DFT results

SrNiSnGe2 [I4mm] | r2SCAN | volume of the conventional unit cell (10 atoms): 209.1 Å³
InAlSnCl6 [P1] | r2SCAN | volume of the unit cell: 300.4 Å³ | number of formula units Z: 1